We ran LDA (VWN) on SnSrS2 in P4/mmm (remark: doubtful: the gap is so narrow that the bands may be crossed or inverted) and found that its computed band gap Eg is 0.03 eV.
We ran r2SCAN+rVV10 on CsTeO2F in Cm and found that its V/N is 20.3 Å3/atom.
We ran r²SCAN on AgMgSe2O6 in C2/m and found that its bulk modulus B is 52 GPa.
When monoclinic Ir4Si5(100) grown on cubic indium arsenide (110) is calculated with r2SCAN+rVV10 (remark: this method failed a lab check: work of separation), the work of separation is 1.33 J/m².